Calculated properties

## Cu<sub>4</sub>Al with 5/16 of the Cu sublattice occupied by Pt
r2SCAN results
remark: it fails the test of stability
volume change on formation from the elements: 1.37 %
heat of formation: -0.378 eV/atom
reaction energy for formation from competing phases: 0.097 eV/atom

## AuSn with 2/10 of the Sn sublattice occupied by Pb
r2SCAN results
volume change on formation from the elements: 2.43 %
heat of formation: -0.176 eV/atom
reaction energy for formation from competing phases: -0.0072 eV/atom

## AuAl
r2SCAN results
volume change on formation from the elements: 2.63 %
heat of formation: -78.0 kJ/mol
reaction energy for formation from competing phases: -0.76 kJ/mol

## CuGa2 with Co on 1 of 7 Cu sites
r2SCAN results
volume change on formation from the elements: -9.38 %
heat of formation: -0.0933 eV/atom
reaction energy for formation from competing phases: 0.0089 eV/atom

## CuSn with Al on 2 of 10 Sn sites
r2SCAN results
remark: it fails the test of stability
volume change on formation from the elements: -2.86 %
heat of formation: -0.0444 eV/atom
reaction energy for formation from competing phases: 0.059 eV/atom

## Ni<sub>3</sub>In<sub>7</sub> phase
r2SCAN results
volume change on formation from the elements: -10.19 %
heat of formation: -176.1 kJ/mol
reaction energy for formation from competing phases: -14.8 kJ/mol

## Fe3Sn2 with Pt on 5 of 12 Fe sites and Ga on 3 of 8 Sn sites
r2SCAN results
remark: it fails the test of stability
volume change on formation from the elements: -3.69 %
heat of formation: -0.2488 eV/atom
reaction energy for formation from competing phases: 0.1585 eV/atom

## Pd<sub>2</sub>Sb with 1/8 of the Sb sublattice occupied by Sn
r2SCAN results
volume change on formation from the elements: -13.7 %
heat of formation: -0.467 eV/atom
reaction energy for formation from competing phases: 0.0029 eV/atom

## AuPb<sub>2</sub> with 1/8 of the Au sublattice occupied by Co
r2SCAN results
volume change on formation from the elements: -1.73 %
heat of formation: -0.0306 eV/atom
reaction energy for formation from competing phases: 0.0414 eV/atom

## AuIn<sub>2</sub> phase
r2SCAN results
volume change on formation from the elements: 1.14 %
heat of formation: -90.3 kJ/mol
reaction energy for formation from competing phases: -57 kJ/mol
modulus of elasticity in tension: 62.7 GPa
bulk modulus B: 67 GPa
shear modulus (μ): 23 GPa

## AgAl with Bi on 2 of 10 Al sites
r2SCAN results
remark: it fails the test of stability
volume change on formation from the elements: 0.11 %
heat of formation: 0.0836 eV/atom
reaction energy for formation from competing phases: 0.1028 eV/atom

## Ag<sub>3</sub>Sn with 9/18 of the Ag sublattice occupied by Pt
r2SCAN results
remark: it fails the test of stability
volume change on formation from the elements: -9.19 %
heat of formation: -0.222 eV/atom
reaction energy for formation from competing phases: 0.13 eV/atom